Computed values

Formula	Space group	System	Method	Remark	Result
orthorhombic TiW	Cmmm, No. 65	-	r2SCAN	-	average Bader volume of Ti 11.0 Å3; average Bader volume of W 21.0 Å3
orthorhombic Ba3Pd3In(001) slab	Cmcm, No. 63	outermost layer a half-occupied layer of BaPd, subsurface Ba	r2SCAN	-	mean tensile surface stress (τ11 + τ22)/2 -0.2 N/m
orthorhombic Na3Fe2S4	Pnma, No. 62	-	r2SCAN	-	average vibrational frequency of the sodium atoms 142 cm^-1; average vibrational frequency of the iron atoms 200 cm^-1; average vibrational frequency of the sulfur atoms 220 cm^-1
tetragonal NbNiPt5	P4/mmm, No. 123	-	r2SCAN	-	single-crystal elastic constant C11 342 GPa; single-crystal elastic constant C12 177 GPa; single-crystal elastic constant C13 193 GPa; single-crystal elastic constant C33 281 GPa; single-crystal elastic constant C44 127 GPa; single-crystal elastic constant C66 121 GPa
tetragonal Ca5PdIn4	P4/mmm, No. 123	-	r2SCAN	-	absorption cross section per unit volume of a small sphere in water from 400 to 700 nm 29 μm²/μm³; absorption cross section per unit volume of a small sphere in water from 700 to 1350 nm 5.7 μm²/μm³
CsMnF4	P4/n	-	r2SCAN+U	-	vibrational contribution to the free energy at 50 K 44 meV per atom; vibrational contribution to the free energy at 100 K 40 meV per atom; vibrational contribution to the free energy at 200 K 22 meV per atom; vibrational contribution to the free energy at 298 K -5 meV per atom; vibrational contribution to the free energy at 600 K -129 meV per atom; vibrational contribution to the free energy at 1000 K -351 meV per atom
RbMnAlTe3	Cmcm	-	r2SCAN+rVV10	-	avg. Bader charge (Rb) 0.80 e; avg. Bader charge (Mn) 1.04 e; avg. Bader charge (Al) 2.00 e; avg. Bader charge (Te) -1.28 e
Pm2O3	P-3m1	-	r2SCAN	-	per-axis rms displacement of Pm atoms from equilibrium at 0 K 0.032 Å; per-axis rms displacement of O atoms from equilibrium at 0 K 0.058 Å
orthorhombic TaPt2Cu	Pmmn, No. 59	-	r2SCAN	-	single-crystal elastic constant C11 402 GPa; single-crystal elastic constant C12 137 GPa; single-crystal elastic constant C13 201 GPa; single-crystal elastic constant C22 471 GPa; single-crystal elastic constant C23 165 GPa; single-crystal elastic constant C33 414 GPa
orthorhombic Ca5YMg4	Pmmm, No. 47	-	r2SCAN	-	Y 4d electron count per atom (filled states) 2.2; occupied Y 4d band center relative to the Fermi level -0.64 eV
CrSi	P212121	-	PBEsol	-	density of states N(E) averaged over approximately EF ± 0.2 eV 1.048 states/eV per atom
trigonal Cs4Sn3PbSb4	P3m1, No. 156	(10-10) plane strained biaxially by -1.6%	PBEsol	-	lowest ω_opt(Γ) (< 0 if imaginary) 30.46 cm^-1
amorphous Zn46In31Al23 oxide	-	-	r2SCAN with HSE06's shift	a learned potential made the glass	refractive index n at λ = 633 nm 1.971
tetragonal Zr4RhPd	P4/mmm, No. 123	-	r2SCAN	-	ħω_p 4.04 eV; r.m.s. Fermi speed 4.01 ×10⁵ m/s; bulk resistivity × electron mean free path 13.2 ×10⁻¹⁶ Ω m²; lowest free-carrier plasma energy 3.34 eV; largest principal plasma frequency 4.34 eV; ρλ product along the best axis 11.7 ×10⁻¹⁶ Ω m²
tetragonal LiErO2(103) slab	-	outermost layer Er, subsurface O, from the bulk band edges	r2SCAN	4f levels left out	valence band maximum below the vacuum level 4.2 eV
LiRhTeO6	P-31c	-	r2SCAN	-	E_form -1.1 eV/atom
CsAu3Se2	P-3m1	on the lattice of CsAu3Te2	HSE06	-	average nearest-neighbor distance 2.725 Å; mean distance d_avg of the 3 nearest atoms from the Se site 2.438 Å
tetragonal SrRh2InGe	P4/nmm, No. 129	-	r2SCAN	-	ε2 at 0.5 eV excluding the intraband (Drude) term 48; ε2 at 0.75 eV excluding the intraband (Drude) term 54; ε2 at 1 eV excluding the intraband (Drude) term 33; ε2 at 1.25 eV excluding the intraband (Drude) term 24; ε2 at 1.5 eV excluding the intraband (Drude) term 25; ε2 at 2 eV excluding the intraband (Drude) term 16
tetragonal Ti2FeB2	P4/mbm, No. 127	-	r2SCAN	-	d ln μ/d ln V of the magnetic moment μ 5.56; modulus of hydrostatic compression 223 GPa
tetragonal Nb2Co2Ga	P4/mbm, No. 127	-	r2SCAN	-	Nb 4d partial density of states at the Fermi level per eV per Nb atom 0.48; Co 3d partial density of states at the Fermi level per eV per Co atom 0.36; Ga 4s partial density of states at the Fermi level per eV per Ga atom 0.020; Ga 4p partial density of states at the Fermi level per eV per Ga atom 0.21
LaCuI	P-3m1	-	r2SCAN+rVV10	-	absorption cross section per unit volume of a small sphere in water from 400 to 700 nm 17 μm²/μm³; absorption cross section per unit volume of a small sphere in water from 700 to 1350 nm 14 μm²/μm³
tetragonal RuIr2	I4/mmm, No. 139	-	r2SCAN	-	Ru 4d partial density of states at the Fermi level per eV per Ru atom 0.86; Ir 5d partial density of states at the Fermi level per eV per Ir atom 0.72
Mg2Sc3Cu	P4/mmm	-	r2SCAN	-	a 3.262 Å; c-axis lattice parameter 12.06 Å
triclinic CuSb2F12	P-1, No. 2	-	r2SCAN+rVV10	-	vibrational contribution to the free energy at 50 K 57 meV per atom; vibrational contribution to the free energy at 100 K 54 meV per atom; vibrational contribution to the free energy at 200 K 42 meV per atom; vibrational contribution to the free energy at 298 K 21 meV per atom; vibrational contribution to the free energy at 600 K -82 meV per atom; vibrational contribution to the free energy at 1000 K -273 meV per atom